Compound & Symmetry & Case & Theory & Energy in LDA above the mixture of its competing phases [meV per atom] \\
\hline
Cr3SiP2 & Pnma & compare: mixture & LDA against the same mixture & 52 \\